Computed values

MnCrGeO6 (P42nm); r2SCAN+U; isochoric heat capacity (50 K): 7.2 J/(mol K); isochoric heat capacity (100 K): 40.5 J/(mol K); isochoric heat capacity (200 K): 111.6 J/(mol K); isochoric heat capacity (298 K): 155.7 J/(mol K); isochoric heat capacity (600 K): 202.5 J/(mol K); isochoric heat capacity (1000 K): 216.0 J/(mol K)
rubidium barium silver telluride (RbBaAg$_{2}$Te$_{4}$) (I4mm); r2SCAN+rVV10; energy above hull: 0.0 meV/atom; cohesive energy: 3.29 eV/atom; states at Fermi level: 0.25 per eV per atom; unenhanced Sommerfeld coefficient: 4.64 mJ/(mol K²); density: 6.21 g/cm³; formation energy with spin-orbit coupling: -0.863 eV/atom
vanadium sulfide (VS) (Pnma), (001) plane strained biaxially by -0.5%; PBEsol+DMFT; electronic heat capacity coefficient γ: 6.956 mJ/(mol K²)
intermetallic Ti$_{6}$V$_{2}$Mo (P$\bar{1}$); r2SCAN meta-GGA; energy above hull: 43 meV/atom; cohesive energy: 4.78 eV/atom; states at Fermi level: 1.08 per eV per atom; unenhanced Sommerfeld coefficient: 22.95 mJ/(mol K²); density: 5.48 g/cm³
skutterudite NdOs$_{4}$Sb$_{12}$; r2SCAN meta-GGA (remark: 4f levels left out); energy above hull: 0.0 meV/atom; states at Fermi level: 0.59 per eV per atom; unenhanced Sommerfeld coefficient: 23.5 mJ/(mol K²); density: 9.58 g/cm³; formation energy with spin-orbit coupling: -0.221 eV/atom; vs experiment: Sommerfeld coefficient 520 mJ/(mol K²)
intermetallic Ca$_{2}$Rh$_{2}$Ag (C2/m); PBEsol+DMFT; electronic heat capacity coefficient γ: 15.365 mJ/(mol K²)
FeRuIrGe (F-43m); r2SCAN meta-GGA; energy above hull: 44 meV/atom; cohesive energy: 5.70 eV/atom; states at Fermi level: 0.54 per eV per atom; unenhanced Sommerfeld coefficient: 5.08 mJ/(mol K²); density: 12.95 g/cm³; formation energy with spin-orbit coupling: -0.195 eV/atom
niobium ruthenium silicide (Nb$_{2}$RuSi$_{2}$) (P4/mbm); PBEsol+DMFT; electronic heat capacity coefficient γ: 1.410 mJ/(mol K²)
ruthenium tungsten aluminum nitride (RuW$_{2}$AlN$_{4}$) (P3m1); PBEsol+DMFT; electronic heat capacity coefficient γ: 9.976 mJ/(mol K²)
intermetallic CoV (Pm$\bar{3}$m), (1 1 0) face, thickness t = 6.1 Å; PBEsol+DMFT; electronic heat capacity coefficient γ: 24.80 mJ/(mol K²)
lithium gold vanadium oxide (Li$_{2}$AuVO$_{2}$) (P$\bar{3}$m1); r2SCAN meta-GGA; energy above hull: 60 meV/atom; cohesive energy: 4.66 eV/atom; states at Fermi level: 0.34 per eV per atom; unenhanced Sommerfeld coefficient: 4.80 mJ/(mol K²); density: 7.37 g/cm³; formation energy with spin-orbit coupling: -1.842 eV/atom
Hf$_{3}$SiO$_{8}$ (Immm); PET-OMAD-S (machine-learned potential); mean linear thermal expansion coefficient at 300 K: 4.322 10⁻⁶/K; mean Grüneisen parameter at 300 K: 1.033; heat capacity at constant pressure at 300 K: 222.8 J/(mol K); entropy at 298.15 K: 217.9 J/(mol K)